Simulation summary

Compound, Symmetry, Functional, Result
NaCaP, No. 189, optB88-vdW, volume of the conventional unit cell 204.4 Å³; number of formula units Z 3
Sn7SSe5Te, No. 160, GGA-PBEsol, unit cell volume (hexagonal axes) 1115 Å³; number of atoms in the cell 42
wurtzite InAs, P63mc, SevenNet-l3i5 (machine-learned potential), unit cell volume (4 atoms) 118.2 Å³; volume per atom 29.55 Å³
Ga2GeBi, No. 122, r²SCAN+rVV10, unit cell volume 428.0 Å³; number of atoms in the cell 16
SnPb2S2Se, No. 139, GGA-PBE, unit-cell volume 330.3 Å³; number of atoms in the cell 12
AuZn, No. 198, r²SCAN+SOC, volume of the conventional unit cell 126.1 Å³; number of atoms in the cell 8; volume per atom 15.76 Å³
ThPaV2O8, No. 82, r²SCAN+U, unit cell volume (Z = 2) 301.7 Å³; volume per atom 12.57 Å³
antifluorite Rb2O, Fm-3m, r²SCAN+D3, conventional cell volume 300.6 Å³; number of formula units Z 4
Ag2ZnTiTe4, No. 82, HSE, unit cell volume (16 atoms) 497.7 Å³
CsRb2InBr4, P2/m, PET-OMat-S (machine-learned potential), conventional cell volume 349.2 Å³; number of formula units Z 1
Sb3AsO6, No. 166, r²SCAN+rVV10, "unit cell volume (hexagonal axes, 60 atoms) 1006 Å³"
lanthanum monogermanide (LaGe), No. 63, r²SCAN, volume of the conventional unit cell 431.2 Å³; number of atoms in the cell 16
PdAsTe, P213, r²SCAN, conventional cell volume (12 atoms) 258.4 Å³; volume per atom 21.53 Å³
thallium indium disulfide-II, No. 166, r²SCAN+rVV10, "volume of the conventional unit cell (hexagonal axes, 12 atoms) 285.6 Å³"
silica (SiO2), No. 5, PET-OMat-S+D3(BJ) (machine-learned potential), volume of the conventional unit cell 412.3 Å³; number of atoms in the cell 24
V5Se2S2, C2/m, r²SCAN, volume of the unit cell (18 atoms) 267.8 Å³